DFT results

r2SCAN+rVV10 gives I4/mmm Ca4P2O(001) covered by P6_3/mmc MoTe2(0001) a work per unit area to separate the interface into two free surfaces of 0.48 J m⁻², a minimum atom–atom distance between film and substrate of 3.36 Å and an interface dipole barrier of 0.75 eV.
r²SCAN predicts that tetragonal CuScP2 (P4/nmm) has a principal component of the electric field gradient at the scandium site of 1.10 ×10²¹ V/m², an EFG asymmetry (Sc) of 0.00, an absolute value of the nuclear quadrupole coupling constant of scandium of 5.84 MHz, a position of the highest-frequency peak in the scandium NQR spectrum of 1.25 MHz, a principal component of the electric field gradient at the copper site of 1.34 ×10²¹ V/m² and an EFG asymmetry (Cu) of 0.00.
r2SCAN + spin-orbit coupling predicts that n-type conduction in cubic Rh3ScC (Pm-3m) (remark: The undoped crystal's own electrons and holes change the coefficient by 10 μV/K or more up to 10²¹ per cm³ at 300 K, up to 10²¹ at 600 K and up to 10²¹ at 900 K, and the second set's often at heavier doping and lower temperature too. Those values, of which some even have their sign reversed, hang on the overlap, and on giving electrons and holes the same relaxation time. r2SCAN can close a real gap. HSE06 gives these bands no gap) has a Seebeck coefficient at room temperature and a carrier concentration of 1e+18 cm⁻³ of 2 uV/K, a Seebeck coefficient at room temperature and a carrier concentration of 1e+19 cm⁻³ of -1 uV/K, a Seebeck coefficient at room temperature and a carrier concentration of 1e+20 cm⁻³ of -19 uV/K and a Seebeck coefficient at room temperature and a carrier concentration of 1e+21 cm⁻³ of -34 uV/K.
r2SCAN+U+rVV10 predicts that orthorhombic In2MnKCl5 (Cmc2_1) has a ⟨q_Bader⟩(K) of 0.84 e, a ⟨q_Bader⟩(Mn) of 1.43 e, a ⟨q_Bader⟩(In) of 0.79 e and a ⟨q_Bader⟩(Cl) of -0.77 e.
r²SCAN predicts that orthorhombic Pd2IrMg3 (Cmmm) has a mean atoms-in-molecules (AIM) basin volume for Mg of 5.2 Å3, a mean atoms-in-molecules (AIM) basin volume for Ir of 27.6 Å3 and a mean atoms-in-molecules (AIM) basin volume for Pd of 24.2 Å3.
r2SCAN+rVV10 predicts that K3Ce3ThSe8 (R-3m) has a nearest-neighbour bond length d(Th–Se) of 2.92 Å, a nearest-neighbour bond length d(Ce–Se) of 2.98 Å and a nearest-neighbour bond length d(K–Se) of 3.32 Å.
r²SCAN predicts that CaMg14Al (Amm2) has a color coordinate L* of 95, an a* of 0.00, a CIELAB b* (+ yellow, − blue) of 1 and a colour coordinate C* (CIELAB) of 1.
r2SCAN + spin-orbit coupling gives hexagonal BiCuCa (P6_3/mmc) (remark: The undoped crystal's own electrons and holes change the coefficient by 10 μV/K or more up to 10²⁰ per cm³ at 300 K, up to 10²⁰ at 600 K and up to 10²⁰ at 900 K, and the second set's often at heavier doping and lower temperature too. Those values, of which some even have their sign reversed, hang on the overlap, and on giving electrons and holes the same relaxation time. r2SCAN can close a real gap) a σ_aa/τ at zero doping and T = 300 K of 30 ×10¹⁸ per Ω m s, a σ_aa/τ at zero doping and T = 600 K of 33 ×10¹⁸ per Ω m s, a σ_aa/τ at zero doping and T = 900 K of 38 ×10¹⁸ per Ω m s, a conductivity-to-relaxation-time ratio (undoped, c direction, 300 K) of 5.6 ×10¹⁸ per Ω m s, a conductivity-to-relaxation-time ratio (undoped, c direction, 600 K) of 6.6 ×10¹⁸ per Ω m s and a conductivity-to-relaxation-time ratio (undoped, c direction, 900 K) of 8.9 ×10¹⁸ per Ω m s.
r²SCAN predicts that cubic ZnMgLaSr (F-43m) has a bulk modulus K of 32 GPa.
PBEsol predicts that β-tin (I4_1/amd) has a lowest zone-center optical phonon frequency (negative if imaginary) of 44.30 cm-1, a ρ_ph(300 K) in the ab plane of 8.611 uOhm cm, a phonon-limited electrical resistivity ρ_c at room temperature of 13.94 uOhm cm, an EPC constant λ of 0.775 and a mean free path of electrons at room temperature of 9.085 nm. Experimentally, Sn (I41/amd) has a resistivity of 9.9 μΩ cm (β, single crystal, in the basal plane, 298 K), a resistivity of 13.3 μΩ cm (tetragonal, along c, 298 K) and an electron–phonon coupling constant of 0.69 (by McMillan's formula, from measured Tc with mu*=0.1 and mean phonon frequency 110 K).
r²SCAN predicts that orthorhombic CrIn2TeO8 (Cmmm) has a m_h* along a of 4.7 m0, an effective hole mass parallel to b of 7.6 m0 and a c-axis hole mass m_h,c of 10 m0.
PBEsol predicts that tetragonal Nb3Si2 (P4/mbm) (ε_biax = -1.6% in the (100) plane) has a calculated band gap E_g of 0.00 eV.
optB86b-vdW gives rhombohedral ordered InP0.2Sb0.8 (R3m) (remark: doubtful: it includes the strain energy of another functional's geometry) a ΔH_f of -0.05 eV atom⁻¹.
r2SCAN+rVV10 gives orthorhombic FeCsS2 (Immm) a m_e* along a of 2.6 m0, an electron effective mass along [010] of 14 m0 and an electron effective mass along c of 24 m0.
r²SCAN gives BaRhIn3 (Cmmm) a ⟨q_Bader⟩(Ba) of 1.19 e, a ⟨q_Bader⟩(Rh) of -0.95 e and a ⟨q_Bader⟩(In) of -0.08 e.
r²SCAN gives Nd2IrAg (P21/m) a density of 9.86 g/cm3, a ΔE vs. competing phases of -5 meV per atom and a N(E_F) of 0.68 per eV per atom.
r2SCAN+SOC gives tetragonal ZnAg2SiS4 (I-4) a ΔH_f of -0.63 eV atom⁻¹.
r²SCAN gives orthorhombic Y7Te (Cmcm) a spin contribution to the total magnetic moment with SOC of 0.45 μB per formula unit.
r2SCAN+rVV10 predicts that an orthorhombic Sn6CsTe8(010) slab (Immm) has a surface energy γ of 0.35 J m⁻².
r²SCAN predicts that tetragonal Ti5SiSb2 (I4/mcm) has a modulus of elasticity in shear of 73 GPa and a modulus of elasticity in tension of 184 GPa.
r²SCAN predicts that Hf4ZnInC2 (P-6m2) has a width of the hyperbolic region of 0.00 eV and a mean ε2 over 800–2500 nm (interband only, no Drude term) of 25.
r2SCAN+rVV10 predicts that the (12-32) surface of ZrNbMn4 (R3m) has a surface energy γ of 2.36 J m⁻².
r2SCAN with HSE06 band edges predicts that N(i) in monoclinic WYN3 (P2_1/m) (Δμ from equilibrium with the host's decomposition products) (remark: further charges may be stable) has a midgap formation energy of 3.50 eV.
r²SCAN predicts that monoclinic Mn3LaSi2 (C2/m) has a bulk modulus K of 80 GPa.
r2SCAN+rVV10 predicts that Pm-3m SmRh(110) covered by P6_3/mmc AlTi4N3(0001), fit 3 has a work per unit area to separate the interface into two free surfaces of 3.48 J m⁻², a minimum atom–atom distance between film and substrate of 2.40 Å and an interfacial contact potential of 1.48 eV.
r²SCAN gives tetragonal Ag3Pd12Mn (P4/mmm) a nearest-neighbour bond length d(Mn–Pd) of 2.74 Å, a nearest-neighbour spacing d(Pd–Pd) of 2.74 Å and a nearest-neighbour bond length d(Pd–Ag) of 2.79 Å.
r2SCAN+U predicts that trigonal V2MnAg2BaO8 (P-3) has a modulus of elasticity in shear of 30 GPa and a modulus of elasticity in tension of 81 GPa.
r2SCAN + spin-orbit coupling predicts that monoclinic GaZnAgTe3 (Cm) (remark: The undoped crystal's own electrons and holes change the coefficient by 10 μV/K or more up to 10¹⁸ per cm³ at 600 K and up to 10¹⁹ at 900 K, and the second set's often at heavier doping and lower temperature too. Those values, of which some even have their sign reversed, hang on the gap, and on giving electrons and holes the same relaxation time. r2SCAN usually makes a gap too narrow. HSE06 gives these bands a gap of 0.83 eV) has an intrinsic Seebeck coefficient along the direction of highest electrical conductivity at room temperature of -131 uV/K, an intrinsic Seebeck coefficient along the direction of highest electrical conductivity at 600 K of -74 uV/K, an intrinsic Seebeck coefficient along the direction of highest electrical conductivity at 900 K of -72 uV/K, an undoped Seebeck coefficient along the second-best conducting direction at room temperature of -545 uV/K, an undoped Seebeck coefficient along the second-best conducting direction at 600 K of -296 uV/K and an undoped Seebeck coefficient along the second-best conducting direction at 900 K of -204 uV/K.
r²SCAN gives SrLa4Zn5 (P4/mmm) a net magnetic moment μ of 0.00 Bohr magnetons per atom.
r²SCAN predicts that orthorhombic VIn3O7 (Cmcm) has a pressure derivative of the band gap of 0.4 meV/GPa, a calculated derivative of the band gap with respect to ln V of -0.06 eV, a calculated logarithmic volume derivative of the minimum direct bandgap of 0.03 eV and a bulk modulus under hydrostatic loading of 157 GPa.
r2SCAN+rVV10 gives triclinic NpCl2F2 (P-1) a ΔH_f of -3.02 eV atom⁻¹.
r²SCAN gives VRuPt2 (P4/mmm) a bulk modulus K of 266 GPa.